{"compound": "Ti16MnC8As7", "space_group": "P-6m2", "method": "DFT (r2SCAN)", "unit cell volume (32 atoms) [Å³]": 426.6}
{"compound": "MgSn2O5", "space_group": "Cmcm", "method": "DFT (PBEsol)", "unit cell volume (32 atoms) [Å³]": 417.3}
{"compound": "HoVC4", "space_group": "Pbam", "method": "DFT (PBE)", "unit cell volume (24 atoms) [Å³]": 226.1}
{"compound": "Li3CuZn2Te3Se", "space_group": "Cmc21", "method": "hybrid DFT (HSE06)", "unit cell volume (40 atoms) [Å³]": 928.8}